Computed values

InPbNaF6 (space group P42nm, No. 102) by DFT (r2SCAN) => hole mass (in the ab plane) 2.1 m_e, hole mass (along c) 40 m_e
Ni2CoMn3(PO4)6 (space group P1) by r2SCAN+U => hole mass (at 9° from [1−1−1]) 1.5 m_e, hole mass (at 9° from [1−11]) 3.7 m_e, hole mass (at 2° from [11−1]) 41 m_e
MoMgF5 (space group C2/c, No. 15) by r2SCAN+U => hole mass (along a) 14 m_e, hole mass (along b) 17 m_e
RuCoBiSrO6 (space group Pc, No. 7) by r2SCAN+U => hole mass (at 14° from the normal to the ab plane) 4.7 m_e, hole mass (along b) 6.4 m_e, hole mass (at 14° from a) 7.7 m_e
AgCsBrCl (space group P4/nmm, No. 129) by r2SCAN+rVV10 => hole mass (in the ab plane) 0.71 m_e
Sr3BaP2Br2 (space group Cm, No. 8) by r2SCAN+rVV10 => hole mass (along b) 3.2 m_e, hole mass (at 4° from c) 4.2 m_e, hole mass (at 4° from the normal to the bc plane) 9.5 m_e
boralsilite (Al16Si2B6O37) by DFT (r2SCAN) => hole mass (along b) 4.3 m_e
M'-fergusonite TaEuO4 by DFT (r2SCAN) => hole mass (at 14° from the normal to the bc plane) 4.3 m_e, hole mass (at 14° from c) 16 m_e, hole mass (along b) 36 m_e
GaCuCl4 (space group Pna21, No. 33) by DFT (r2SCAN) => hole mass (along a) 17 m_e, hole mass (along b) 48 m_e
C22H24N2O18 (space group P-1, No. 2) by r2SCAN+rVV10 => hole mass (at 20° from [01−1]) 26 m_e
BiTl3Cl6 (space group P42/m, No. 84) by r2SCAN+rVV10 => hole mass (in the ab plane) 0.79 m_e, hole mass (along c) 2.0 m_e
Cs2PbCd2Se4 (space group C2/m) by r2SCAN+rVV10 => hole mass (along b) 0.71 m_e, hole mass (along c) 1.3 m_e, hole mass (normal to the bc plane) 5.2 m_e